* PbLa2Br2 (P-3m1): r2SCAN+rVV10 electron affinity (EA) of a single layer 3.72 eV, layer thickness z_max − z_min from atomic coordinates 7.04 angstrom, relaxation strain of the exfoliated layer -1.1 %, centre-to-centre layer separation in the crystal 9.54 angstrom, shortest interlayer contact 3.77 angstrom
* C6H5Ag2BrO5S (P2_1/c): r2SCAN+rVV10 electron affinity (EA) of a single layer 2.27 eV, layer thickness z_max − z_min from atomic coordinates 9.28 angstrom, centre-to-centre layer separation in the crystal 9.34 angstrom, shortest interlayer contact 1.83 angstrom